DFT results

Formula; Space group; System; Theory; Remark; Result; expt.
tetragonal Sn₅RhLa; P4/mmm; -; DFT (r2SCAN); -; "5s orbital population per Sn atom (occupied states) 1.5; band center ε_5s − EF of occupied Sn states -7.49 eV; 5p orbital population per Sn atom (occupied states) 2.4; band center ε_5p − EF of occupied Sn states -3.37 eV"; -
monoclinic Li₃Cs₂At₅; C2/m; (100) plane strained biaxially by +3.6%; hybrid DFT (HSE06); -; lowest optical-branch frequency at the BZ center (negative for an imaginary mode) -67.30 cm⁻¹; -
tetragonal Ag₅Zr₃; P4/mmm; -; DFT (r2SCAN); -; ρλ along the worst axis 24.8 ×10⁻¹⁶ Ω m²; -
cubic Zn₆Hf₆O; Fd-3m; -; DFT (r2SCAN); -; bulk modulus 134 GPa; -
orthorhombic Zn₃Sc₂Y₃; Immm; -; DFT (r2SCAN); -; "wavelength of the dip in reflectivity 420 nm; minimum reflectance of the dip 45 %"; -
In6P4SbAs; C222; -; r2SCAN+rVV10; -; electron band mass 0.04 m₀; -
monoclinic NpAcNa₂Cl₈; P2/m; -; r2SCAN+rVV10 shifted to the HSE06 gap; -; "RI at 589 nm (vibration direction 10° from a) 1.74; refractive index (589 nm, 10° from c) 1.76; RI at 589 nm (along b) 1.76"; -
WPd2In; P4/mmm; -; PET-MAD-S 1.6 (machine-learned potential); -; V/N 16 A^3/atom; -
rhombohedral AsI₃ (arsenous iodide); R-3; -; HSE06, corrected for spin-orbit coupling; -; enthalpy of formation -0.2 eV atom⁻¹; formation enthalpy = -57 kJ/mol (298 K)
ScTiZnGa; F-43m; -; DFT (r2SCAN); -; "avg. Bader vol. (Sc) 11.5 Å3; avg. Bader vol. (Ti) 13.4 Å3; avg. Bader vol. (Zn) 20.0 Å3; avg. Bader vol. (Ga) 23.2 Å3"; -
orthorhombic Sn₄CaTe₅; Immm; -; r2SCAN+rVV10; -; V/N 32 A^3/atom; -
orthorhombic MnBa₂Te₃; Pnma; -; r2SCAN+rVV10; -; "electron effective mass along [010] 0.41 m₀; electron effective mass along [100] 0.68 m₀; electron effective mass along [001] 0.81 m₀"; -
tetragonal CdCu₂I₄; I-42m; -; DFT-PBEsol; doubtful; "one-third of the trace of the high-frequency dielectric tensor 5.917; direction-averaged n(0) 2.432"; -
trigonal AlGaSeS; P3m1; -; r2SCAN and r2SCAN+rVV10; -; "optical dielectric constant 5.89; ionic permittivity 2.06; refractive index (RI) 2.43; Δn 0.334; below-gap reflectance 0.173; electronic polarizability αe 13.7 Å³ per formula unit"; -
rhombohedral Y₃TlNa₄O₈; R-3m; -; DFT (r2SCAN); -; "2p orbital population per O atom (occupied states) 5.0; O 2p-band center vs. VBM (occupied states) -1.29 eV"; -
trigonal HfY₂As₃; P-3m1; -; DFT-PBEsol; -; "lowest optical-branch frequency at the BZ center (negative for an imaginary mode) 89.22 cm⁻¹; phonon-limited in-plane resistivity ρab at 300 K 21.49 μΩ cm; 300 K lattice-scattering resistivity along c 34.44 μΩ cm; electron-phonon coupling constant λ 0.260; mean free path of electrons at 300 K 9.595 nm"; -
rhombohedral ZnY₂Te; R-3m; -; r2SCAN+rVV10; -; "unscreened intraband plasma energy 3.40 eV; lowest principal unscreened plasma frequency 2.80 eV; lowest plasmon frequency 14.27 eV; plasmonic figure of merit −ε′/ε″ at 633 nm 0.08; solar absorptance at zero transmittance 55 %; visible light transmittance of a 10 nm film 50 %"; -
trigonal Al₃PtZr₂; P3m1; -; DFT-PBEsol; -; lowest optical-branch frequency at the BZ center (negative for an imaginary mode) 16.46 cm⁻¹; -
trigonal AlSc₆B₈O₃(01-13) slab; P-3m1; -; DFT (r2SCAN); -; E_surf 2.2 J/m^2; -
monoclinic IrGaCa₂O₆; P2₁/c; -; hybrid DFT (HSE06); -; "maximum absolute site-projected moment within Ir spheres 0.88 Bohr magnetons; maximum absolute site-projected moment within O spheres 0.18 Bohr magnetons"; -
CaZrN2; R-3m; at 300 K; DFT (r2SCAN); -; "cutoff frequency for 50% of the phonon heat transport 128 cm⁻¹; cutoff frequency for 90% of the phonon heat transport 305 cm⁻¹"; -
cubic CuRhYLa; F-43m; -; DFT (r2SCAN); -; enthalpy of formation -0.5 eV atom⁻¹; -
tetragonal RhLa₅Se₄; I4/mmm; -; r2SCAN+rVV10; -; "unscreened intraband plasma energy 3.02 eV; lowest principal unscreened plasma frequency 2.03 eV; lowest plasmon frequency 11.35 eV; solar absorptance at zero transmittance 56 %; visible light transmittance of a 10 nm film 64 %; spectral width of the indefinite-permittivity range 0.00 eV"; -
KF(100)/InGaAs₂(001) [zincblende (100)] interface; -; -; r2SCAN+rVV10; -; "W_sep 0.37 J/m^2; shortest interatomic distance across the interface 1.94 Å; potential step due to the interface dipole -1.52 eV"; -